Calculated properties

Sc5Ir4Ag (P4/mmm) by r²SCAN → (ρλ)_max (worst transport axis) 24.9 ×10⁻¹⁶ Ω m²
ZrCu2P2 (P-3m1, trigonal) by r²SCAN → (ρλ)_max (worst transport axis) 51.2 ×10⁻¹⁶ Ω m²
Ta3Nb2W (P2_1/m, monoclinic) by r²SCAN → (ρλ)_max (worst transport axis) 10.3 ×10⁻¹⁶ Ω m²
SrLa4As5 (Immm) by r²SCAN+rVV10 → (ρλ)_max (worst transport axis) 43.0 ×10⁻¹⁶ Ω m²
LaCuBi2 (P4/nmm) by r²SCAN+rVV10 → (ρλ)_max (worst transport axis) 65.4 ×10⁻¹⁶ Ω m²
Ta3Nb4W4 (C2/m, monoclinic) by r²SCAN → (ρλ)_max (worst transport axis) 8.39 ×10⁻¹⁶ Ω m²
Mg4Ru5P2 (Pbam, orthorhombic) by r²SCAN → (ρλ)_max (worst transport axis) 35.6 ×10⁻¹⁶ Ω m²
V3Ru4Ga (Pmmm, orthorhombic) by r²SCAN → (ρλ)_max (worst transport axis) 28.9 ×10⁻¹⁶ Ω m², transport spin polarization Pt 35 %
Ti5Sb3S (P6_3/mcm, hexagonal) by r²SCAN → (ρλ)_max (worst transport axis) 29.0 ×10⁻¹⁶ Ω m²
Sr6Au5Bi (Cmmm, orthorhombic) by r²SCAN → (ρλ)_max (worst transport axis) 30.7 ×10⁻¹⁶ Ω m²
ScRuGa (P-62m) by r²SCAN → (ρλ)_max (worst transport axis) 20.4 ×10⁻¹⁶ Ω m²
PtSnS3 (Pnma, orthorhombic) by r²SCAN+rVV10 → (ρλ)_max (worst transport axis) 398 ×10⁻¹⁶ Ω m²
AgOs2O2Br6 (Cm, monoclinic) by r²SCAN+rVV10 → (ρλ)_max (worst transport axis) 181 ×10⁻¹⁶ Ω m²
Co6InAs4 (P-6m2, hexagonal) by r²SCAN → (ρλ)_max (worst transport axis) 38.2 ×10⁻¹⁶ Ω m²
La4SiBiTe2 (P2/m, monoclinic) by r²SCAN+rVV10 → (ρλ)_max (worst transport axis) 34.7 ×10⁻¹⁶ Ω m²
LaMg2Ag4 (I4/mmm, tetragonal) by r²SCAN → (ρλ)_max (worst transport axis) 14.2 ×10⁻¹⁶ Ω m²
CaLa2SbN (P4/mmm, tetragonal) by r²SCAN+rVV10 → (ρλ)_max (worst transport axis) 15.0 ×10⁻¹⁶ Ω m²
RhAg2Ga8 (C2/m, monoclinic) by r²SCAN → (ρλ)_max (worst transport axis) 25.5 ×10⁻¹⁶ Ω m²
Ca2Pd3PtSb4 (P-4m2, tetragonal) by r²SCAN → (ρλ)_max (worst transport axis) 27.9 ×10⁻¹⁶ Ω m²
HfInH (P-6m2, hexagonal) by r²SCAN → (ρλ)_max (worst transport axis) 17.5 ×10⁻¹⁶ Ω m²
Nb14MoAl (P4/mmm, tetragonal) by r²SCAN → (ρλ)_max (worst transport axis) 7.56 ×10⁻¹⁶ Ω m²
Mg5Au2Bi2 (Cmce) by r²SCAN → (ρλ)_max (worst transport axis) 27.8 ×10⁻¹⁶ Ω m²
Zr2Ni2Cu2InAl (P-4m2, tetragonal) by r²SCAN → (ρλ)_max (worst transport axis) 20.2 ×10⁻¹⁶ Ω m²
ZrCrSi (P4/nmm) by r²SCAN → (ρλ)_max (worst transport axis) 57.3 ×10⁻¹⁶ Ω m²